r2SCAN predicts that Hg3Th in P6_3/mmc has an energy above hull (E_hull) of 0.0 meV atom⁻¹, a cohesive energy Ec of 2.14 eV atom⁻¹, a density of states at the Fermi level of 0.52 per eV per atom, a bare linear specific-heat coefficient γb of 4.88 mJ/(mol K²), a calculated density of 13.92 g/cm^3 and a spin-orbit-corrected formation energy per atom of -0.370 eV atom⁻¹. In the lab, Hg3Th (Ni3Sn type, P63/mmc) shows a density of 14.39 g/cm³ (calculated from X-ray lattice parameters).
a learned potential, harmonic, on a structure that the potential relaxed and DFT didn't gives LaRbSi2Te2O12 in P312 an upper edge divided by lower edge of the lowest-frequency gap in the phonon spectrum computed with a machine-learning force field (1 without a gap) of 1.07, a ZPE (MLIP) of 81.9 meV atom⁻¹ and a vibrational entropy at 298 K by a learned potential of 301 J/(mol K).
r2SCAN predicts that UMnAgSe4 in Imma has an energy above hull (E_hull) of 17 meV atom⁻¹, a cohesive energy Ec of 4.07 eV atom⁻¹, a density of states at the Fermi level of 0.32 per eV per atom, a bare linear specific-heat coefficient γb of 5.25 mJ/(mol K²), a calculated density of 6.81 g/cm^3 and a spin-orbit-corrected formation energy per atom of -0.979 eV atom⁻¹.
r2SCAN gives disilicon dinitride oxide (Si2N2O) in Cmc2_1 a lowest q = 0 optical phonon frequency ν_opt (minus sign if imaginary) of 184.3 cm⁻¹, an orientation-averaged linear thermal expansion coefficient αL(300 K) of 1.346 ×10⁻⁶ K⁻¹, a heat-capacity-weighted average of the mode Grüneisen parameters at room temperature of 0.292, an isobaric heat capacity at room temperature of 67.70 J/(mol K) and a S at 298.15 K of 50.80 J/(mol K). As measured, it has a linear thermal expansion coefficient of 4.3 10⁻⁶/K (ceramic, 298 to 1273 K) and a standard entropy of 45.35 J/(mol K) (sinoite, 298.15 K).
r2SCAN gives Ce5PrN6 in C2/m an energy above hull (E_hull) of 2 meV atom⁻¹, a density of states at the Fermi level of 0.88 per eV per atom, a bare linear specific-heat coefficient γb of 24.8 mJ/(mol K²), a calculated density of 7.74 g/cm^3 and a total magnetization excluding the 4f moments of praseodymium of 3.24 μB per formula unit.
r2SCAN predicts that SrMg2PtSn in I4mm has an energy above hull (E_hull) of 106 meV atom⁻¹, a cohesive energy Ec of 3.49 eV atom⁻¹, a density of states at the Fermi level of 0.52 per eV per atom, a bare linear specific-heat coefficient γb of 6.10 mJ/(mol K²), a calculated density of 6.04 g/cm^3 and a spin-orbit-corrected formation energy per atom of -0.647 eV atom⁻¹.
r2SCAN predicts that Mn8N in P42/mnm has an energy above hull (E_hull) of 16 meV atom⁻¹, a cohesive energy Ec of 3.56 eV atom⁻¹, a density of states at the Fermi level of 0.60 per eV per atom, a bare linear specific-heat coefficient γb of 12.78 mJ/(mol K²) and a calculated density of 6.15 g/cm^3.
r²SCAN+rVV10 predicts that Pd2Te3 in R-3c has an energy above hull (E_hull) of 57 meV atom⁻¹, a cohesive energy Ec of 3.58 eV atom⁻¹, a density of states at the Fermi level of 0.48 per eV per atom, a bare linear specific-heat coefficient γb of 5.70 mJ/(mol K²), a calculated density of 8.05 g/cm^3 and a spin-orbit-corrected formation energy per atom of -0.299 eV atom⁻¹.
r2SCAN gives Ta7B4C4 in Immm an energy above hull (E_hull) of 0.0 meV atom⁻¹, a cohesive energy Ec of 8.16 eV atom⁻¹, a density of states at the Fermi level of 0.17 per eV per atom, a bare linear specific-heat coefficient γb of 6.0 mJ/(mol K²), a calculated density of 13.96 g/cm^3 and a spin-orbit-corrected formation energy per atom of -0.764 eV atom⁻¹.
PBEsol+DMFT predicts that CoRbSe2 in I-4m2 has a Sommerfeld constant of 10.436 mJ/(mol K²).
r²SCAN+rVV10 predicts that a-Sb49Te32S19 (at.%) (remark: a learned potential made the glass) has a phonon entropy at room temperature of 5.56 k_B per atom and a zero-point energy of 21.4 meV atom⁻¹.
r2SCAN predicts that AuGe2SiP4 in Fmm2 has an energy above hull (E_hull) of 97 meV atom⁻¹, a cohesive energy Ec of 3.71 eV atom⁻¹, a density of states at the Fermi level of 0.18 per eV per atom, a bare linear specific-heat coefficient γb of 3.36 mJ/(mol K²), a calculated density of 5.10 g/cm^3 and a spin-orbit-corrected formation energy per atom of -0.042 eV atom⁻¹.
r2SCAN gives Ga9HfSc2 in P4/mmm an energy above hull (E_hull) of 9 meV atom⁻¹, a cohesive energy Ec of 3.80 eV atom⁻¹, a density of states at the Fermi level of 0.36 per eV per atom, a bare linear specific-heat coefficient γb of 10.1 mJ/(mol K²), a calculated density of 7.35 g/cm^3 and a spin-orbit-corrected formation energy per atom of -0.470 eV atom⁻¹.
PBEsol+DMFT gives Nb4P5 in I4/m a Sommerfeld constant of 12.465 mJ/(mol K²).
PBEsol+DMFT gives V2O in P-3m1 (in the unit cell of Ti2O) a Sommerfeld constant of 24.744 mJ/(mol K²).
r2SCAN gives La2V3Si4 in P21/c an energy above hull (E_hull) of 197 meV atom⁻¹, a cohesive energy Ec of 5.01 eV atom⁻¹, a density of states at the Fermi level of 0.41 per eV per atom, a bare linear specific-heat coefficient γb of 8.73 mJ/(mol K²) and a calculated density of 5.45 g/cm^3.